Within r2SCAN, the Te(3d) photoemission peak of ZnCd7Te8 [No. 216] (reference: NiTe2, in space group 164) is found to have a core-level-to-VBM binding energy difference of 572.06 eV, a BE shift of -0.56 eV, an initial-state contribution to the core-level shift of -1.48 eV and a core-hole screening contribution to the binding energy shift of 0.92 eV.

Within r2SCAN, the V(2p) photoemission peak of tetragonal scheelite VBiO4 (reference: vanadium, in space group 229) is found to have a core-level-to-VBM binding energy difference of 514.50 eV, a BE shift of 2.40 eV, an initial-state contribution to the core-level shift of 0.92 eV and a core-hole screening contribution to the binding energy shift of 1.47 eV.

Within r2SCAN, the Al(2p) photoemission peak of Al3BN4 [No. 8] (reference: aluminium, in space group 225) is found to have a core-level-to-VBM binding energy difference of 71.33 eV, a BE shift of -1.37 eV, an initial-state contribution to the core-level shift of -3.21 eV and a core-hole screening contribution to the binding energy shift of 1.84 eV.

Within r2SCAN, the Ga(2p) photoemission peak of Ga7InO12 [No. 2] (reference: gallium, in space group 64) is found to have a core-level-to-VBM binding energy difference of 1115.39 eV, a BE shift of -1.01 eV, an initial-state contribution to the core-level shift of -3.20 eV and a core-hole screening contribution to the binding energy shift of 2.19 eV.

The Al(2p3/2) photoemission peak of yttrium aluminum garnet (Al5Y3O12) was studied in HSE06, where its core-level-to-VBM binding energy difference equals 70.40 eV.

The O(1s) photoemission peak of 3R-GaAgO2 was studied in HSE06, where its core-level-to-VBM binding energy difference equals 527.87 eV.

Within HSE06, the Mg(2p3/2) photoemission peak of chalcopyrite MgGeP2 is found to have a core-level-to-VBM binding energy difference of 48.93 eV.

The Al(2p) photoemission peak of VAlO4 [No. 2] (reference: aluminium, in space group 225) was studied in r2SCAN, where its core-level-to-VBM binding energy difference equals 71.95 eV, its BE shift equals -0.75 eV, its initial-state contribution to the core-level shift equals -2.93 eV and its core-hole screening contribution to the binding energy shift equals 2.18 eV.

The Tl(4f7/2) photoemission peak of Pt2TlSe3 [No. 164] was studied in HSE06, where its core-level-to-VBM binding energy difference equals 116.46 eV.

Within r2SCAN, the S(2p) photoemission peak of wurtz-stannite CdAg2SiS4 (reference: 2H-TaS2, in space group 194) is found to have a core-level-to-VBM binding energy difference of 161.60 eV, a BE shift of 0.79 eV, an initial-state contribution to the core-level shift of 0.10 eV and a core-hole screening contribution to the binding energy shift of 0.69 eV.

The As(3d) photoemission peak of CuAu-ordered Ga2SbAs (reference: arsenic, in space group 166) was studied in r2SCAN, where its core-level-to-VBM binding energy difference equals 40.80 eV, its BE shift equals -0.90 eV, its initial-state contribution to the core-level shift equals -1.05 eV and its core-hole screening contribution to the binding energy shift equals 0.15 eV.